We ran HSE06 on a native Mg interstitial (Mgᵢ) in Ca₂MgAs₂ (Cmc2₁, no. 36) (remark: further charges may be stable) and found that its double donor level (2+/+) above Ev is 1.81 eV, its double donor level (2+/+) below Ec is 0.09 eV, its donor level (+/0) above Ev is 1.87 eV and its donor level (+/0) below Ec is 0.02 eV.
When In replacing Sn (InSn) in SnGeS₃ (P2₁/c, no. 14) is calculated with DD-RSH-CAM (remark: further charges may be stable), the transition level (+/-) above Ev is 1.07 eV and the transition level (+/-) below Ec is 1.38 eV.
We ran HSE06 on Sc on Al's site in amorphous AlN (mean over sites) (remark: this method failed its lab check in oxides; a learned potential made the glass; the carrier often lies away from the defect) and found that its donor level (+/0) above Ev is 0.42 eV, its donor level (+/0) below Ec is 3.10 eV, its acceptor level (0/-) above Ev is 3.39 eV and its acceptor level (0/-) below Ec is 0.13 eV.
We ran r2SCAN with HSE06 band edges on interstitial H in Li4SeO5 (C2/c) and found that its donor level (+/0) above Ev is 3.17 eV, its donor level (+/0) below Ec is 1.64 eV, its acceptor level (0/-) above Ev is 3.63 eV and its acceptor level (0/-) below Ec is 1.18 eV.
We ran PBE0 on the Li-vacancy pair (LiBe–VO) in wurtzite BeO (remark: Li_Be–v_O(-3) is lower with its parts further apart; some electrons of Li_Be–v_O(-4) may be the host's own; Li_Be–v_O(-4) has rearranged away from the named sites; Li_Be–v_O(-4) may not be converged) and found that its transition level (3-/4-) above Ev is 9.64 eV.
When a Zn-site vacancy (VZn) in Zn₄O(AsO₄)₂ (P2₁/c, no. 14) (Wyck. 4e, frac. coords [0.29, 0.74, 0.96]) is calculated with r2SCAN with HSE06 band edges, the double acceptor level (-/2-) above Ev is 1.65 eV and the double acceptor level (-/2-) below Ec is 2.15 eV.
When a H interstitial (Hᵢ) in Al₂S₃ (I4₁/amd, no. 141) is calculated with HSE06, the transition level (+/-) above Ev is 2.07 eV and the transition level (+/-) below Ec is 0.52 eV.
When interstitial Bi in Bi10Mo3O24 (C2) is calculated with HSE06 (remark: further charges may be stable), the transition level (-/3-) above Ev is 3.11 eV and the transition level (-/3-) below Ec is 0.70 eV.
When a Nb-site vacancy (VNb) in RbNbO₃ (P4mm, no. 99) is calculated with r2SCAN with HSE06 band edges, the donor level (+/0) above Ev is 0.33 eV, the donor level (+/0) below Ec is 2.73 eV, the acceptor level (0/-) above Ev is 1.18 eV, the acceptor level (0/-) below Ec is 1.88 eV, the double acceptor level (-/2-) above Ev is 1.33 eV and the double acceptor level (-/2-) below Ec is 1.73 eV.
We ran DD-RSH-CAM on an O-site vacancy (VO) in Se₂O₅ (P2₁/c, no. 14) (Wyck. 4e, frac. coords [0.21, 0.61, 0.88]) (remark: From another starting structure this defect rearranged the whole cell, so a lower form exists, its energies are upper limits, and its levels may be wrong) and found that its transition level (0/2-) above Ev is 4.35 eV and its transition level (0/2-) below Ec is 2.13 eV.
When an In-site vacancy (VIn) in YSc₂In₃Se₆ (C2/m, no. 12) (4h site at (0, 0.16, 0.5)) is calculated with HSE06, the acceptor level (0/-) above Ev is 0.00 eV and the acceptor level (0/-) below Ec is 0.73 eV.
When the F-Lu pair (FO–LuHf) in m-HfO₂ is calculated with r²SCAN (remark: at or just beyond a band edge in HSE06), the double acceptor level (-/2-) above Ev is 4.93 eV.
We ran r2SCAN+rVV10 with HSE06 band edges on a Te-site vacancy (VTe) in ordered Hg₀.₅Cd₀.₅Te (Pmn2₁, no. 31) (on the 2a site, fractional coordinates 0, 0.08, 0.37) (remark: further charges may be stable) and found that its transition level (2+/0) above Ev is 0.23 eV and its transition level (2+/0) below Ec is 0.49 eV.
We ran r2SCAN with HSE06 band edges on N replacing O (NO) in La₃YO₆ (Ia-3, no. 206) and found that its triple donor level (3+/2+) above Ev is 0.98 eV, its triple donor level (3+/2+) below Ec is 3.54 eV, its transition level (2+/0) above Ev is 1.50 eV, its transition level (2+/0) below Ec is 3.02 eV, its acceptor level (0/-) above Ev is 2.18 eV and its acceptor level (0/-) below Ec is 2.34 eV.
When a Se-on-Si antisite (SeSi) in AgAlSiSe₄ (I-4, no. 82) is calculated with r2SCAN+rVV10 with HSE06 band edges (remark: further charges may be stable), the acceptor level (0/-) above Ev is 1.64 eV, the acceptor level (0/-) below Ec is 1.30 eV, the double acceptor level (-/2-) above Ev is 2.12 eV, the double acceptor level (-/2-) below Ec is 0.81 eV, the triple acceptor level (2-/3-) above Ev is 2.88 eV and the triple acceptor level (2-/3-) below Ec is 0.05 eV.
When Al replacing Si (AlSi) in GeSi₂O₆ (C2/c, no. 15) is calculated with HSE06 (remark: further charges may be stable), the acceptor level (0/-) above Ev is 1.37 eV and the acceptor level (0/-) below Ec is 5.26 eV.
We ran HSE06 on O replacing N (ON) in Ba₃Sr₃Sb₂N₂ (P6₃/mmc, no. 194) and found that its donor level (+/0) above Ev is 1.34 eV and its donor level (+/0) below Ec is 0.00 eV.
We ran HSE06 on Mo replacing Ta (MoTa) in Ba₅Ta₄O₁₅ (P-3m1, no. 164) (on the 2c site with fractional coordinates (0, 0, 0.31)) and found that its donor level (+/0) above Ev is 3.39 eV, its donor level (+/0) below Ec is 1.14 eV, its acceptor level (0/-) above Ev is 4.22 eV and its acceptor level (0/-) below Ec is 0.31 eV.
We ran HSE06 on Al replacing Zn (AlZn) in CsHoZnTe₃ (Cmcm, no. 63) (remark: further charges may be stable; 4f levels left out) and found that its transition level (+/-) above Ev is 1.96 eV and its transition level (+/-) below Ec is 0.11 eV.
When the Li-vacancy pair (LiZn–VGa) in InGaZnO₄ (P2/m, no. 10) (alloy with ordered site occupancy) is calculated with PBE0 (remark: Li_Zn–v_Ga(0) can rearrange into a lower defect; the host may rearrange around Li_Zn–v_Ga(-1); Li_Zn–v_Ga can rearrange into a lower defect), the acceptor level (0/-) above Ev is 2.02 eV.
We ran r2SCAN with HSE06 band edges on a Ga-on-Ti antisite (GaTi) in Ga₄TiO₈ (C2/m, no. 12) and found that its acceptor level (0/-) above Ev is 1.22 eV and its acceptor level (0/-) below Ec is 3.04 eV.
We ran HSE06 on a Sb-site vacancy (VSb) in AgNiSbS₃ (P2₁2₁2₁, no. 19) and found that its transition level (+/-) above Ev is 0.43 eV and its transition level (+/-) below Ec is 1.29 eV.
We ran DD-RSH-CAM on an O-site vacancy (VO) in Hg₂P₂O₇·2H₂O (P-1, no. 2) (site multiplicity 2, Wyckoff letter i, coordinates 0.12, 0.17, 0.56) (remark: further charges may be stable) and found that its transition level (2+/0) above Ev is 4.18 eV and its transition level (2+/0) below Ec is 1.70 eV.
We ran r2SCAN+rVV10 with HSE06 band edges on a Se-site vacancy (VSe) in Ga₂SnSe₄ (Cccm, no. 66) (8l Wyckoff site, x = 0.23, y = 0.92, z = 0) (remark: further charges may be stable; The perfect crystal gains by a distortion that a defect or a carrier set off in another calculation, so it is probably unstable at 0 K, and these numbers are for the undistorted form) and found that its transition level (2+/0) above Ev is 0.79 eV and its transition level (2+/0) below Ec is 1.22 eV.
We ran r2SCAN+rVV10 with HSE06 band edges on I replacing Se (ISe) in BiSe₂ (C2/m, no. 12) (site multiplicity 4, Wyckoff letter i, coordinates 0.31, 0, 0.38) and found that its donor level (+/0) above Ev is 0.79 eV and its donor level (+/0) below Ec is 0.00 eV.
When a native Ca interstitial (Caᵢ) in CaGeO₃ (P-1, no. 2) is calculated with HSE06 (remark: further charges may be stable), the transition level (2+/0) above Ev is 3.95 eV and the transition level (2+/0) below Ec is 1.27 eV.
We ran r2SCAN+rVV10 with HSE06 band edges on N replacing O (NO) in PdGeO₄ (C2/m, no. 12) (site multiplicity 4, Wyckoff letter i, coordinates 0.39, 0, 0.14) and found that its donor level (+/0) above Ev is 0.43 eV, its donor level (+/0) below Ec is 2.69 eV, its acceptor level (0/-) above Ev is 2.18 eV and its acceptor level (0/-) below Ec is 0.93 eV.
We ran DD-RSH-CAM on N replacing O (NO) in CaAlTaO₅ (C2/c, no. 15) (Wyck. 4e, frac. coords [0, 0.07, 0.25]) and found that its triple donor level (3+/2+) above Ev is 2.62 eV, its triple donor level (3+/2+) below Ec is 4.65 eV, its acceptor level (0/-) above Ev is 3.44 eV and its acceptor level (0/-) below Ec is 3.83 eV.
We ran r2SCAN with HSE06 band edges on Pt replacing Sn (PtSn) in rutile SnO₂ and found that its double donor level (2+/+) above Ev is 0.27 eV, its double donor level (2+/+) below Ec is 2.57 eV, its donor level (+/0) above Ev is 1.22 eV and its donor level (+/0) below Ec is 1.62 eV.
When a Ga-on-N antisite (GaN) in ordered Sc₀.₁₂₅Ga₀.₈₇₅N (Cm, no. 8) (on the 2a site, fractional coordinates 0.69, 0, 0.0) is calculated with DD-RSH-CAM (remark: further charges may be stable), the double acceptor level (-/2-) above Ev is 3.59 eV and the double acceptor level (-/2-) below Ec is 0.18 eV.
We ran HSE06 on O replacing Te (OTe) in RuAsTe (P2₁/c, no. 14) and found that its donor level (+/0) above Ev is 0.04 eV, its donor level (+/0) below Ec is 1.60 eV, its acceptor level (0/-) above Ev is 1.10 eV and its acceptor level (0/-) below Ec is 0.54 eV.
When substitutional N (NSi) in hexagonal diamond Si (P6₃/mmc, no. 194) is calculated with HSE06 (remark: further charges may be stable), the transition level (+/-) above Ev is 0.44 eV and the transition level (+/-) below Ec is 0.53 eV.